r²SCAN predicts that Mg3Ru2 (P4132) has a −ΔE_rxn for N2 uptake of 3.92 eV per molecule and a N2 uptake by weight in the first reaction step of 10.2 %.